{"compound": "tetragonal Bi3S3O2", "space_group": "I4/mmm", "system": "pressure: 1 GPa", "method": "HSE06+D3", "volume strain ε_V [%]": -1.398}
{"compound": "wurtzite aluminum arsenide", "system": "pressure: 1 GPa", "method": "r²SCAN", "volume strain ε_V [%]": -1.267}